P63/mmc WS2(0001) on R-3m SnSb2Te4(0001); r²SCAN+rVV10 with HSE06 band edges; valence offset (film less substrate): -0.786 eV; conduction offset (film less substrate): 0.500 eV
F-43m ZnTe(110) on F-43m YNiSb(110); r²SCAN+rVV10 with HSE06 band edges; valence offset (film less substrate): -1.14 eV; conduction offset (film less substrate): 0.490 eV
orthorhombic Zn2SnO4(101) [spinel (111)] with a trigonal HfS2(0001) overlayer; r²SCAN+rVV10 with HSE06 band edges; valence offset (film less substrate): -0.30 eV; conduction offset (film less substrate): -1.27 eV
orthorhombic Ca3SiO(001) with a tetragonal HgCdTe2(100) [zincblende (110)] overlayer; r²SCAN+rVV10 with HSE06 band edges; valence offset (film less substrate): -1.14 eV; conduction offset (film less substrate): -1.27 eV